First-principles data

## Heusler Pd2HfAl
r2SCAN results
conventional cell volume (16 atoms): 260.5 Å³
volume per atom: 16.28 Å³

## MgCoSn2 (Cmcm, No. 63)
r2SCAN results
conventional cell volume (16 atoms): 305.0 Å³
volume per atom: 19.06 Å³